wurtzite ZnO (P63mc), Cu on Zn's site next to N on O's site | r2SCAN meta-GGA | acceptor ionization energy (0/−) 1.02 eV